Computed values

SiAsS [P-1] (600 K) was studied in r²SCAN+rVV10, where its lattice thermal conductivity within one 100 nm grain (a) equals 2.5 W/(m K), its lattice thermal conductivity within one 100 nm grain (b) equals 5.9 W/(m K) and its lattice thermal conductivity within one 100 nm grain (c) equals 1.4 W/(m K). Within DFT-r2SCAN, TiLa2S5 [Pnma] (300 K) is found to have a lattice thermal conductivity within one 100 nm grain (a) of 1.2 W/(m K), a lattice thermal conductivity within one 100 nm grain (b) of 2.2 W/(m K) and a lattice thermal conductivity within one 100 nm grain (c) of 1.4 W/(m K).